We ran vdW-DF3-opt2 on cesium silver rhodium chloride (Cs2AgRhCl6) (No. 164) and found that its volume of the unit cell is 275.2 Å³ and its number of formula units Z is 1. We ran DFT (PBEsol) on hafnium zirconium carbide (Hf3ZrC) (No. 221) and found that its volume of the unit cell is 92.70 Å³, its number of formula units Z is 1 and its volume per atom is 18.54 Å³. When cesium barium iodide (CsBaI3) (No. 221) is calculated with DFT (PBE), the volume of the unit cell (Z = 1) is 312.6 Å³ and the volume per atom is 62.53 Å³. When zirconium hafnium oxide (ZrHf2O6) (No. 21) is calculated with MACE-MPA-0 (machine-learned potential), the volume of the unit cell (Z = 2) is 458.6 Å³. We ran r2SCAN meta-GGA on As2SSc6Se (No. 6) and found that its volume of the unit cell is 211.0 Å³ and its number of atoms in the cell is 10. When the Ti-Rh-In compound TiRh3In2 (No. 123) is calculated with DFT (PBEsol), the volume of the unit cell is 94.24 Å³ and the number of atoms in the cell is 6. We ran r2SCAN meta-GGA on platinum oxide (Pt2O3) (No. 36) and found that its volume of the unit cell (Z = 32) is 1808 Å³ and its volume per atom is 11.30 Å³. We ran DFT (PBEsol) on Pd2SiTeY2 (No. 160) and found that its volume of the unit cell (hexagonal axes, Z = 3) is 393.8 Å³ and its volume per atom is 21.88 Å³. We ran DFT (PBE) on lead zinc telluride (Pb2ZnTe3) (No. 139) and found that its volume of the unit cell is 386.2 Å³ and its number of formula units Z is 2. We ran r2SCAN meta-GGA on yttrium indium gallium phosphide (Y6In2GaP3) (No. 12) and found that its volume of the unit cell is 616.7 Å³, its number of atoms in the cell is 24 and its volume per atom is 25.69 Å³. When the V-Sn compound VSn2 (No. 140) is calculated with r2SCAN meta-GGA, the volume of the unit cell is 241.0 Å³ and the number of formula units Z is 4. When cesium iron oxide (CsFeO4) (No. 62) is calculated with r²SCAN+U, the volume of the unit cell (Z = 4) is 454.1 Å³.